formula; symmetry; functional; remark; result
ErSi2; I41/amd; DFT-r2SCAN; doubtful: it relaxed to a cell whose proportions differ from the given one's by over 8%; "DOS near EF (about ±0.2 eV) 1.681 states/eV per atom; spin polarization around the Fermi energy -79.49 %; largest single-site spin moment (m_max) 2.502 μ_B"
monoclinic Sb3O4Cl; P2/c, No. 13; DFT-r2SCAN; -; cV(298 K) 0.359 kJ/(kg K)